First-principles data

## AlCa2O6Rh [P2_1/c]
r2SCAN results
magnetisation μ_0M: 0.22 T
spin polarization of the density of states at the Fermi level: -100 %